Calculated properties

r2SCAN predicts that Cu1 Fe1 La2 O6 in R-3 has a crystallographic density D$_{x}$ of 6.99 g/cm³, a signed distance to the hull of all other phases (positive above) of -24 meV/atom and a cohesive energy per atom of 5.90 eV atom⁻¹.
r2SCAN+rVV10 predicts that amorphous Al53Ca29Si18 oxide (remark: a learned potential made the glass) has a dens. of 2.888 g/cm³, a Young's modulus of 91.270 GPa, a mean cationic coordination number ⟨CN⟩ of 4.763, an average distance between bonded atoms of 1.990 Å and an energy of formation from the elements of -3.243 eV atom⁻¹.
r2SCAN gives Au2 Cd1 O4 in Fddd a crystallographic density D$_{x}$ of 8.84 g/cm³ and a cohesive energy per atom of 3.17 eV atom⁻¹.
When As2Te3 (C2/m) is measured, the cohesive energy is 2.64 eV per atom (heats of formation). When As2Te3 (monoclinic, C2/m) is measured, the density is 6.25 g/cm³. r2SCAN+rVV10 gives As$_{2}$Te$_{3}$ (diarsenic tritelluride) in Cm a crystallographic density D$_{x}$ of 5.84 g/cm³, a signed distance to the hull of all other phases (positive above) of 50 meV/atom and a cohesive energy per atom of 2.68 eV atom⁻¹.
r2SCAN+rVV10 gives melt-quenched amorphous ZrBaON (34.8 at.% Zr, 3.9 at.% Ba, 36.8 at.% O and 24.5 at.% N) (remark: a learned potential made the glass) a mass density ρ$_{m}$ of 5.57 g/cm³.
r2SCAN gives ordered Ta$_{0.5}$Nb$_{1.5}$Ru$_{3}$ in Amm2 a crystallographic density D$_{x}$ of 11.31 g/cm³, a ⟨d$_{NN}$⟩ of 2.622 Å, a lattice parameter along the a axis of 4.494 Å, a lattice constant b of 4.494 Å, a lattice parameter c of 15.50 Å and an average distance between Ta and its 8 nearest neighbours of 2.688 Å.
r2SCAN+rVV10 predicts that PrPd2Sn4 in Cmcm has a crystallographic density D$_{x}$ of 8.69 g/cm³, a signed distance to the hull of all other phases (positive above) of -8 meV/atom and a DOS at the Fermi level of 0.37 per eV per atom.
r2SCAN predicts that Al1 Mn3 Ti2 in P6$_{3}$/mmc has a crystallographic density D$_{x}$ of 5.44 g/cm³.
r2SCAN+rVV10 predicts that Ag8Hg7CrSb8Se16 in P1 has a crystallographic density D$_{x}$ of 7.15 g/cm³, a signed distance to the hull of all other phases (positive above) of 116 meV/atom and a cohesive energy per atom of 2.62 eV atom⁻¹.
r2SCAN gives NaZrNbSi2As2 in I4mm (no spin) a crystallographic density D$_{x}$ of 5.11 g/cm³, a cohesive energy per atom of 4.73 eV atom⁻¹ and a DOS at the Fermi level of 0.269 per eV per atom.
r2SCAN gives La4CoGa in C2/c a crystallographic density D$_{x}$ of 6.45 g/cm³.
a learned potential gives melt-quenched amorphous Te-Ge (28 at.% Ge, balance Te) a dens. of 5.320 g/cm³, a total atom concentration of 28.551 atoms/nm³ and a ⟨r⟩ of 2.709.
r2SCAN gives Cr6PdGa4 in I4/mmm a crystallographic density D$_{x}$ of 7.66 g/cm³, a signed distance to the hull of all other phases (positive above) of 35 meV/atom, a cohesive energy per atom of 3.47 eV atom⁻¹ and a DOS at the Fermi level of 0.25 per eV per atom.
r2SCAN+rVV10 gives C8 Cs3 in R-3m a crystallographic density D$_{x}$ of 2.50 g/cm³, a signed distance to the hull of all other phases (positive above) of 22 meV/atom and a cohesive energy per atom of 5.87 eV atom⁻¹.
r2SCAN+rVV10 predicts that Ru1 Sn2 in I4/mcm has a crystallographic density D$_{x}$ of 9.68 g/cm³, a signed distance to the hull of all other phases (positive above) of 61 meV/atom, a cohesive energy per atom of 4.68 eV atom⁻¹ and a DOS at the Fermi level of 0.57 per eV per atom.
PBEsol gives O5 Sn2 W1 in Cmcm a crystallographic density D$_{x}$ of 5.97 g/cm³ and a signed distance to the hull of all other phases (positive above) of 115 meV/atom.
r2SCAN+U predicts that KLiV2Si4O12 in C2/m has a crystallographic density D$_{x}$ of 3.21 g/cm³ and a signed distance to the hull of all other phases (positive above) of 2 meV/atom.
r2SCAN gives Be1 Fe15 Pd44 in P4/m a crystallographic density D$_{x}$ of 10.70 g/cm³, a signed distance to the hull of all other phases (positive above) of 15 meV/atom, a cohesive energy per atom of 4.40 eV atom⁻¹ and a DOS at the Fermi level of 0.42 per eV per atom.
r2SCAN predicts that Bi6 Ir1 O12 in R3 has a crystallographic density D$_{x}$ of 8.49 g/cm³, a cohesive energy per atom of 3.80 eV atom⁻¹ and a DOS at the Fermi level of 0.226 per eV per atom.
r2SCAN gives C1 Ga2 Lu4 in I4/mmm a crystallographic density D$_{x}$ of 9.234 g/cm³, a ⟨d$_{NN}$⟩ of 2.493 Å, a lattice parameter along the a axis of 4.689 Å, a lattice parameter c of 13.92 Å and an average distance from the Lu site to its first coordination shell of 2.355 Å.
In experiments on PuI3 (Cmcm), the density is 6.92 g/cm³ (orthorhombic, 293 K). r2SCAN+rVV10 gives PuI$_{3}$ (plutonium(III) iodide) in Cmcm a crystallographic density D$_{x}$ of 6.93 g/cm³.
r2SCAN gives ordered Ge$_{0.9}$Si$_{0.1}$ in R3m a crystallographic density D$_{x}$ of 5.03 g/cm³, a signed distance to the hull of all other phases (positive above) of 4 meV/atom and a cohesive energy per atom of 3.95 eV atom⁻¹.
r2SCAN+rVV10 predicts that amorphous Zr67Sc21Hf12 oxynitride with 49% N (remark: a learned potential made the glass) has a mass density ρ$_{m}$ of 5.75 g/cm³.
As measured, CsLuO2 (phase not stated) has a density of 7.8 g/cm³. r2SCAN predicts that CsLuO2 in P63/mmc has a crystallographic density D$_{x}$ of 7.995 g/cm³, a ⟨d$_{NN}$⟩ of 2.474 Å, a lattice parameter along the a axis of 3.462 Å, a lattice parameter c of 13.60 Å and an average Cs-site bond length (6 nearest neighbors) of 3.045 Å.